Simulation summary

[r2SCAN] Ag2TlBiCl6 [R3], +3% biaxial strain in the (0001) plane: lattice parameter along the a axis = 7.371 Å, c-axis length = 18.31 Å, calculated density = 4.869 g/cm^3, nearest-neighbor distance averaged over all atoms = 2.724 Å, minimum first-shell coordination distance d_min of Cl = 2.654 Å, distance from Cl to its farthest first-shell neighbor = 3.172 Å
[r2SCAN] triclinic MoSrON2 [P1]: formation enthalpy = -1.48 eV/atom
[PBEsol] MgTe [Fm-3m], +1.5% biaxial strain in the (001) plane: strain energy Es = 3.475 meV per atom, mean in-plane stress σ∥ (positive = tensile) = 1.529 GPa
[PBE] rock-salt AgF: formation enthalpy = -0.93 eV/atom; vs experimental value: formation enthalpy -50 kcal/mol
[r2SCAN+SOC] orthorhombic Cu2SiO3 [Imm2] (remark: The undoped crystal's own electrons and holes change the coefficient by 10 μV/K or more up to 10¹⁸ per cm³ at 600 K and up to 10¹⁹ at 900 K, and the second set's often at heavier doping and lower temperature too. Those values, of which some even have their sign reversed, hang on the gap, and on giving electrons and holes the same relaxation time. r2SCAN usually makes a gap too narrow. HSE06 gives these bands a gap of 2.34 eV; The holes are so heavy that they may hop rather than move in bands, which the calculation assumes): σaa/τ at zero doping and T = 600 K = 0.0015 ×10¹⁸ per Ω m s, σaa/τ at zero doping and T = 900 K = 0.059 ×10¹⁸ per Ω m s, σb/τ (undoped, 600 K) = 0.0018 ×10¹⁸ per Ω m s, σb/τ (undoped, 900 K) = 0.069 ×10¹⁸ per Ω m s, intrinsic c-axis conductivity normalised by the relaxation time τ at 600 K = 0.0011 ×10¹⁸ per Ω m s, intrinsic c-axis conductivity normalised by the relaxation time τ at 900 K = 0.043 ×10¹⁸ per Ω m s
[r2SCAN+rVV10] orthorhombic La2WO7 [Pnma]: volume = 12.9 Å3/atom
[HSE06] trigonal scandium uranium cobalt germanide Sc3UCo6Ge2 [P3m1]: volume = 13.8 Å3/atom
[HSE06] monoclinic C10H5Cl4NS2 [P2_1]: calculated minimum vertical gap between the valence and conduction bands = 3.64 eV, calculated Eg (with SOC) = 3.53 eV
[r2SCAN] orthorhombic Y-Zn-Al compound Y3Zn3Al2 [Cmcm]: modulus of elasticity in shear = 41.6 GPa, Young's modulus E = 105 GPa, Poisson's ratio = 0.26, calculated density = 5.06 g/cm^3, bulk modulus of elasticity = 73.3 GPa, A^U = 1.1
[r2SCAN+rVV10 with HSE06 band edges] tetragonal MoCdTeO6 [P-42_1m], In-for-Cd substitution (In_Cd), in the growth regime where the defect forms most readily (remark: further charges may be stable): formation energy E_f of the defect with charge +1 for a Fermi level at the top of the valence band = -2.62 eV
[rVV10] MgMoSe4 [C2/c], -1.5% biaxial strain in the (010) plane: mean density of states in a window of roughly ±0.4 eV centred on EF = 0.421 states/eV per atom, strain energy Es = 2.708 meV per atom, mean in-plane stress σ∥ (positive = tensile) = -1.130 GPa
[HSE06] periclase (MgO), under +1.5% shear between [001] and [110]: calculated lowest direct bandgap = 6.453 eV; vs experimental value: unstrained MgO (Fm-3m): band gap 7.7 eV (direct, optical)
[r2SCAN+rVV10] orthorhombic cerium erbium telluride CeErTe3 [Cmcm]: E(VB) − E(VB−1) in the spin channel of the valence-band maximum = 0.07 eV
[PBEsol+U] cubic potassium vanadium manganese fluoride K2VMnF6 [Fm-3m]: GH = 31.03 GPa, modulus of elasticity (Hill average) = 80.94 GPa, c11 = 137.0 GPa, c12 = 34.94 GPa, c44 = 21.97 GPa, maximum atom-resolved spin moment = 4.410 Bohr magnetons
[HSE12] Cu3Au-type Ir3V, Ta-for-vanadium substitution (Ta_V), sublattice concentration 1/8: mean density of states in a window of roughly ±0.4 eV centred on EF = 0.293 states/eV per atom
[PET-MAD-S 1.6 (machine-learned potential)] tetragonal Ag2MgSiSe4 [I-42m]: GH = 16.62 GPa, modulus of elasticity (Hill average) = 45.03 GPa, c11 = 64.37 GPa, c12 = 44.58 GPa, c13 = 43.79 GPa, c33 = 71.29 GPa